DFT results

* TmZnSn in P63/mmc, hexagonal: DFT-r2SCAN (remark: doubtful: the cells may be in different spin or electronic states, so their differences needn't come from the stated change) magnetic moment 0.5 μ_B/atom
* FePd3Ge4 in Pm, monoclinic: DFT-PBEsol (remark: the magnetic order is undecided) magnetic moment 0.0 μ_B/atom
* TaCoNi4 in F-43m, cubic: DFT-r2SCAN magnetic moment 0.4 μ_B/atom
* Cu2ZrO3 in Pnna, orthorhombic: DFT-r2SCAN magnetic moment 0.0 μ_B/atom
* ordered VSe0.5S1.5 in C2/m, monoclinic: r2SCAN+rVV10 magnetic moment 0.3 μ_B/atom
* MgMnTe4 in P21/c, monoclinic: r2SCAN+rVV10 magnetic moment 0.0 μ_B/atom
* Ti17O47 in P2/m: DFT-PBEsol magnetic moment 0.4 μ_B/atom
* Ta4RuCo7 in P2/m: GAM magnetic moment 0.6 μ_B/atom
* V5Si4 in P41212: DFT-r2SCAN magnetic moment 0.2 μ_B/atom
* Ta3Mo3N4 in Amm2, orthorhombic: DFT-PBEsol magnetic moment 0.0 μ_B/atom
* Li3La2NpSe6 in C2/m: r2SCAN+rVV10 magnetic moment 0.0 μ_B/atom
* NbBi2Sb in P4/nmm, tetragonal: r2SCAN+rVV10 (remark: the magnetic order is undecided) magnetic moment 0.1 μ_B/atom